First-principles data

## orthorhombic MgSiN₂ in Pna2₁, #33, nitrogen self-interstitial (Nᵢ)
r²SCAN with HSE06 band edges results
remark: further charges may be stable
(2+/+) CTL above the VBM: 0.91 eV
(2+/+) CTL below the CBM: 4.62 eV
(+/0) CTL above the VBM: 1.56 eV
(+/0) CTL below the CBM: 3.97 eV
(0/-) CTL above the VBM: 2.51 eV
(0/-) CTL below the CBM: 3.02 eV

## Ge2SiO6 in C2/c, O vacancy, site 8f at 0.25 0.05 0.71
HSE06 results
remark: further charges may be stable
(2+/0) CTL above the VBM: 1.63 eV
(2+/0) CTL below the CBM: 4.27 eV

## BeCN₂ in I-42d, #122, scandium on the beryllium site (Sc_Be)
r²SCAN with HSE06 band edges results
(+/-) CTL above the VBM: 3.62 eV
(+/-) CTL below the CBM: 2.18 eV
(-/2-) CTL above the VBM: 5.25 eV
(-/2-) CTL below the CBM: 0.55 eV
(2-/3-) CTL above the VBM: 5.54 eV
(2-/3-) CTL below the CBM: 0.27 eV

## Ca₂V₂O₇ in C2/m, #12, nitrogen on the oxygen site (N_O), crystallographic site 2c, frac. coords. [0, 0, 0.5]
HSE06 results
(3+/2+) CTL above the VBM: 0.96 eV
(3+/2+) CTL below the CBM: 3.82 eV

## AgAl₃As₂Se₂ in P-4m2, #115, arsenic-on-aluminum antisite defect (As_Al), 1d site at (0, 0, 0.5)
HSE06 results
remark: further charges may be stable
(+/0) CTL above the VBM: 0.94 eV
(+/0) CTL below the CBM: 1.12 eV

## stannite Cu₂HgGeS₄, copper vacancy defect (Vac_Cu)
DD-RSH-CAM results
(0/-) CTL above the VBM: 0.04 eV
(0/-) CTL below the CBM: 1.41 eV

## hexagonal CdSe, nickel on the cadmium site (Ni_Cd)
r²SCAN+rVV10 with HSE06 band edges results
(+/0) CTL above the VBM: 0.25 eV
(+/0) CTL below the CBM: 1.33 eV
measured: CdSe (P63mc): defect level above the valence band = 0.3 eV (for Ni, single donor (0/+))

## eulytine-type Bi₄Ge₃O₁₂, chlorine on the oxygen site (Cl_O)
HSE06 results
remark: further charges may be stable
(+/-) CTL above the VBM: 2.97 eV
(+/-) CTL below the CBM: 1.99 eV

## Ag₂MgSnS₄ in P-42m, #111, silver-on-magnesium antisite defect (Ag_Mg)
r²SCAN with HSE06 band edges results
(0/-) CTL above the VBM: 0.69 eV
(0/-) CTL below the CBM: 0.90 eV

## ZrF₄ in P2₁/c, #14, niobium on the zirconium site (Nb_Zr)
HSE06 results
(+/0) CTL above the VBM: 4.92 eV
(+/0) CTL below the CBM: 2.92 eV

## C₁₀H₁₂CdN₄O₄ in P-1, #2, nitrogen vacancy defect (Vac_N), lattice site 2i, frac. coords [0.23, 0.12, 0.24]
r²SCAN+rVV10 with HSE06 band edges results
(+/0) CTL above the VBM: 0.39 eV
(+/0) CTL below the CBM: 4.55 eV
(0/-) CTL above the VBM: 2.52 eV
(0/-) CTL below the CBM: 2.42 eV

## TbPtSb in F-43m, #216, tin on the antimony site (Sn_Sb)
HSE06 results
remark: 4f levels left out
(0/-) CTL above the VBM: 0.01 eV
(0/-) CTL below the CBM: 0.80 eV

## post-perovskite MgGeO₃, aluminum on the germanium site (Al_Ge)
r²SCAN with HSE06 band edges results
remark: further charges may be stable
(0/-) CTL above the VBM: 1.42 eV
(0/-) CTL below the CBM: 3.32 eV

## Cu₂S in P4₃2₁2, #96, lithium interstitial (Liᵢ)
HSE06 results
(+/0) CTL above the VBM: 1.72 eV
(+/0) CTL below the CBM: 0.02 eV

## Ag2CdGeS4 in Pmn21, Ag vacancy
r²SCAN with HSE06 band edges results
(+/0) CTL above the VBM: 0.09 eV
(+/0) CTL below the CBM: 1.67 eV
(0/-) CTL above the VBM: 0.11 eV
(0/-) CTL below the CBM: 1.65 eV

## 3R-WSe2 in R3m, Ta on W's site
HSE06 results
(0/-) CTL above the VBM: 0.09 eV
(0/-) CTL below the CBM: 1.45 eV

## ZnInGeAs₃ in Cm, #8, aluminum on the germanium site (Al_Ge)
HSE06 results
(0/-) CTL above the VBM: 0.05 eV
(0/-) CTL below the CBM: 0.26 eV

## ZnGa₂GeN₄ in I-42m, #121, aluminum on the germanium site (Al_Ge)
r²SCAN with HSE06 band edges results
remark: further charges may be stable
(0/-) CTL above the VBM: 0.37 eV
(0/-) CTL below the CBM: 2.62 eV

## monoclinic ZrO₂, titanium–oxygen defect pair (Ti_Zr–Oᵢ)
HSE06 results
(2+/+) CTL above the VBM: 1.02 eV
(2+/+) CTL below the CBM: 4.19 eV
(+/0) CTL above the VBM: 1.28 eV
(+/0) CTL below the CBM: 3.93 eV
(0/2-) CTL above the VBM: 2.36 eV
(0/2-) CTL below the CBM: 2.85 eV

## Al₁₁O₁₅N in P1, #1, nitrogen vacancy defect (Vac_N)
HSE06 results
remark: further charges may be stable
(3+/+) CTL above the VBM: 1.65 eV
(3+/+) CTL below the CBM: 4.30 eV
(+/0) CTL above the VBM: 5.27 eV
(+/0) CTL below the CBM: 0.69 eV
(0/-) CTL above the VBM: 5.68 eV
(0/-) CTL below the CBM: 0.28 eV

## BiSe2 in C2/m, Br on Se's site, site 4i at 0.35 0 0.39
r²SCAN+rVV10 with HSE06 band edges results
(+/0) CTL above the VBM: 1.03 eV
(+/0) CTL below the CBM: 0.00 eV

## Ba₃SrTi₄O₁₂ in I4mm, #107, oxygen vacancy defect (Vac_O), crystallographic site 8c, frac. coords. [0.25, 0.25, 0.48]
DD-RSH-CAM results
remark: further charges may be stable; By its imaginary polar vibration the perfect crystal would distort at 0 K, and these numbers are for the undistorted form
(2+/+) CTL above the VBM: 3.54 eV

## Cu₂HgSnSe₃S in Cm, #8, magnesium on the copper site (Mg_Cu)
HSE06 results
(+/0) CTL above the VBM: 0.41 eV
(+/0) CTL below the CBM: 0.00 eV

## Ba₂GaNbO₆ in Fm-3m, #225, vanadium on the niobium site
r²SCAN with HSE06 band edges results
remark: further charges may be stable
(0/-) CTL above the VBM: 2.91 eV
(0/-) CTL below the CBM: 1.90 eV

## B6P in R-3m, S on P's site
r²SCAN with HSE06 band edges results
(+/0) CTL above the VBM: 1.74 eV
(+/0) CTL below the CBM: 1.48 eV
(0/-) CTL above the VBM: 2.92 eV
(0/-) CTL below the CBM: 0.29 eV

## chalcopyrite InGaP₂, gallium self-interstitial (Gaᵢ)
r²SCAN with HSE06 band edges results
remark: further charges may be stable
(3+/2+) CTL above the VBM: 0.22 eV
(3+/2+) CTL below the CBM: 1.75 eV
(2+/+) CTL above the VBM: 0.55 eV
(2+/+) CTL below the CBM: 1.42 eV
(+/0) CTL above the VBM: 1.95 eV
(+/0) CTL below the CBM: 0.01 eV

## M'-LuTaO₄, magnesium on the lutetium site (Mg_Lu)
DD-RSH-CAM results
remark: further charges may be stable
(0/-) CTL above the VBM: 1.55 eV
(0/-) CTL below the CBM: 5.41 eV

## LaZnPO in P4/nmm, #129, lanthanum-on-zinc antisite defect (La_Zn)
r²SCAN with HSE06 band edges results
remark: further charges may be stable
(+/0) CTL above the VBM: 1.43 eV
(+/0) CTL below the CBM: 0.01 eV

## ScGa₇N₈ in Cm, #8, gallium vacancy defect (Vac_Ga), crystallographic site 4b, atomic coordinates (0.34, 0.25, 0.17)
HSE06 results
remark: further charges may be stable
(3+/+) CTL above the VBM: 1.39 eV
(3+/+) CTL below the CBM: 1.99 eV
(+/-) CTL above the VBM: 1.55 eV
(+/-) CTL below the CBM: 1.84 eV
(-/2-) CTL above the VBM: 1.87 eV
(-/2-) CTL below the CBM: 1.51 eV

## BaSb2Se4 in P21/c, Ba vacancy, site 4e at 0.16 0.19 0.11
r²SCAN+rVV10 with HSE06 band edges results
(2+/0) CTL above the VBM: 0.05 eV
(2+/0) CTL below the CBM: 1.59 eV
(0/2-) CTL above the VBM: 0.39 eV
(0/2-) CTL below the CBM: 1.25 eV

## orthorhombic FeSi₂, silicon vacancy defect (Vac_Si), 16g (0.13, 0.23, 0.45)
r²SCAN with HSE06 band edges results
remark: further charges may be stable
(-/2-) CTL above the VBM: 0.69 eV
(-/2-) CTL below the CBM: 0.91 eV
(2-/3-) CTL above the VBM: 0.91 eV
(2-/3-) CTL below the CBM: 0.68 eV
(3-/4-) CTL above the VBM: 0.92 eV
(3-/4-) CTL below the CBM: 0.67 eV

## Li₅NbO₅ in C2/m, #12, oxygen vacancy defect (Vac_O), lattice site 4i, frac. coords [0.16, 0, 0.82]
r²SCAN with HSE06 band edges results
remark: further charges may be stable
(2+/+) CTL above the VBM: 3.81 eV
(2+/+) CTL below the CBM: 0.81 eV